NaPdPCl₆ (P1, triclinic), temperature: 300
functional: self-consistent phonons (a learned potential corrected by r2SCAN+rVV10, on DFT's structure as the potential relaxed it when warm)
vibrational contribution to the free energy at 300 K by SCPH with an interatomic potential corrected to the r2SCAN level: -22.7 meV/atom
SCPH phonon entropy Sph(300 K) from an ML potential with an r²SCAN correction: 315.0 J/(mol K)
anharmonicity score at 300 K for classical nuclei from SCPH with an r²SCAN-corrected ML potential: 0.27

NaPrCl₄ (P3, trigonal), temperature: 300
functional: self-consistent phonons (a learned potential corrected by r2SCAN+rVV10, on DFT's structure as the potential relaxed it when warm)
vibrational contribution to the free energy at 300 K by SCPH with an interatomic potential corrected to the r2SCAN level: -26.4 meV/atom
SCPH phonon entropy Sph(300 K) from an ML potential with an r²SCAN correction: 207.6 J/(mol K)
lowest temperature of dynamical stability from SCPH with an r2SCAN-corrected MLIP: 0.0 K
anharmonicity score at 300 K for classical nuclei from SCPH with an r²SCAN-corrected ML potential: 0.26

chalcopyrite ZnSiP₂, temperature: 300
functional: self-consistent phonons (a learned potential corrected by r2SCAN, on DFT's structure as the potential relaxed it when warm)
vibrational contribution to the free energy at 300 K by SCPH with an interatomic potential corrected to the r2SCAN level: 20.4 meV/atom
SCPH phonon entropy Sph(300 K) from an ML potential with an r²SCAN correction: 91.2 J/(mol K)
lowest temperature of dynamical stability from SCPH with an r2SCAN-corrected MLIP: 0.0 K
expt.: standard entropy = 83.6 J/(mol K) (298 K, integrated from measured Cp, low-temperature calorimetry)

Cs₃Bi (Fm3̄m, cubic), temperature: 300
functional: self-consistent phonons (a learned potential corrected by r2SCAN+rVV10, on DFT's structure as the potential relaxed it when warm)
vibrational contribution to the free energy at 300 K by SCPH with an interatomic potential corrected to the r2SCAN level: -123.9 meV/atom
SCPH phonon entropy Sph(300 K) from an ML potential with an r²SCAN correction: 256.4 J/(mol K)

ZnAl₂SnAs₄ (I4̄, tetragonal), temperature: 300
functional: self-consistent phonons (a learned potential corrected by r2SCAN, on DFT's structure as the potential relaxed it when warm)
vibrational contribution to the free energy at 300 K by SCPH with an interatomic potential corrected to the r2SCAN level: -12.7 meV/atom
SCPH phonon entropy Sph(300 K) from an ML potential with an r²SCAN correction: 250.4 J/(mol K)
lowest temperature of dynamical stability from SCPH with an r2SCAN-corrected MLIP: 0.0 K

CuInTe₂ (I4̄2d, tetragonal), temperature: 300
functional: self-consistent phonons (a learned potential corrected by r2SCAN, on DFT's structure as the potential relaxed it when warm)
vibrational contribution to the free energy at 300 K by SCPH with an interatomic potential corrected to the r2SCAN level: -55.1 meV/atom
SCPH phonon entropy Sph(300 K) from an ML potential with an r²SCAN correction: 174.0 J/(mol K)
lowest temperature of dynamical stability from SCPH with an r2SCAN-corrected MLIP: 0.0 K
expt.: standard entropy = 180.8 J/(mol K) (298 K, integrated from measured Cp, low-temperature calorimetry)

MgGeAs₂ (I4̄2d, tetragonal), temperature: 300
functional: self-consistent phonons (a learned potential corrected by r2SCAN, on DFT's structure as the potential relaxed it when warm)
vibrational contribution to the free energy at 300 K by SCPH with an interatomic potential corrected to the r2SCAN level: -15.7 meV/atom
SCPH phonon entropy Sph(300 K) from an ML potential with an r²SCAN correction: 128.0 J/(mol K)
lowest temperature of dynamical stability from SCPH with an r2SCAN-corrected MLIP: 0.0 K
anharmonicity score at 300 K for classical nuclei from SCPH with an r²SCAN-corrected ML potential: 0.19

RaGaReN₄ (I4̄, tetragonal), temperature: 300
functional: self-consistent phonons (a learned potential corrected by r2SCAN, on DFT's structure as the potential relaxed it when warm)
vibrational contribution to the free energy at 300 K by SCPH with an interatomic potential corrected to the r2SCAN level: 25.7 meV/atom
SCPH phonon entropy Sph(300 K) from an ML potential with an r²SCAN correction: 175.7 J/(mol K)
anharmonicity score at 300 K for classical nuclei from SCPH with an r²SCAN-corrected ML potential: 0.23

Ca3SnO (R-3m), temperature: 300
functional: self-consistent phonons (a learned potential corrected by r2SCAN, on DFT's structure as the potential relaxed it when warm)
vibrational contribution to the free energy at 300 K by SCPH with an interatomic potential corrected to the r2SCAN level: -11.0 meV/atom
SCPH phonon entropy Sph(300 K) from an ML potential with an r²SCAN correction: 152.5 J/(mol K)
lowest temperature of dynamical stability from SCPH with an r2SCAN-corrected MLIP: 0.0 K

UO₂(SO₄) (P4₂/m, tetragonal), temperature: 300
functional: self-consistent phonons (a learned potential corrected by r2SCAN, on DFT's structure as the potential relaxed it when warm)
vibrational contribution to the free energy at 300 K by SCPH with an interatomic potential corrected to the r2SCAN level: 52.0 meV/atom
SCPH phonon entropy Sph(300 K) from an ML potential with an r²SCAN correction: 164.8 J/(mol K)
anharmonicity score at 300 K for classical nuclei from SCPH with an r²SCAN-corrected ML potential: 0.26
expt.: UO2(SO4) (β, P21/c): standard entropy = 37 cal/(mol K) (298 K)

NaSiBO₄ (I4̄, tetragonal), temperature: 300
functional: self-consistent phonons (a learned potential corrected by r2SCAN, on DFT's structure as the potential relaxed it when warm)
vibrational contribution to the free energy at 300 K by SCPH with an interatomic potential corrected to the r2SCAN level: 83.9 meV/atom
SCPH phonon entropy Sph(300 K) from an ML potential with an r²SCAN correction: 93.8 J/(mol K)
lowest temperature of dynamical stability from SCPH with an r2SCAN-corrected MLIP: 0.0 K